Simulation summary

1. Ni-Cu-Zn compound Ni₃Cu₂Zn₃ (#71), -3% (001) biaxial strain: PBEsol density of electronic states g(E) within roughly 0.2 eV on either side of the Fermi level 0.342 states/eV per atom, ΔE vs. the undeformed cell 25.46 meV/atom, average in-plane stress (tensile positive) -12.41 GPa
2. MgCo₃O(PO₄)₃ (#2): r2SCAN+U distance between the nearest phosphorus and oxygen atoms 1.50 angstrom, distance between the nearest cobalt and oxygen atoms 1.80 angstrom, distance between the nearest magnesium and oxygen atoms 2.02 angstrom
3. TaPd3 (Pmmn), on the lattice of TaNi3: r²SCAN lowest optical-branch frequency at the BZ center (negative for an imaginary mode) 152.0 cm-1
4. P42/mnm ZnF2(100) on I-42d CuBSe2(101), fit 2: r2SCAN+rVV10 work of separation 0.624 J/m2, smallest cross-interface atomic separation 2.05 angstrom, interfacial dipole shift 1.03 eV
5. Li₂MoOF₅ (#8): r²SCAN lowest optical-branch frequency at the BZ center (negative for an imaginary mode) 171.5 cm-1
6. gallium aluminum arsenide (GaAl₄As₅) (#36): r2SCAN+rVV10 density 4.04 g/cc, energy above the convex hull of competing phases 9 meV/atom, atomization energy per atom 3.90 eV atom⁻¹
7. Cu₃Si (tricopper silicide) (#194), (0001) facet, 8.1 Å thin film: HSEsol density of electronic states g(E) within roughly 0.2 eV on either side of the Fermi level 0.196 states/eV per atom
8. Mn-Ni compound MnNi₇ (#225), -2.25% (001) biaxial strain: r²SCAN lowest optical-branch frequency at the BZ center (negative for an imaginary mode) 132.9 cm-1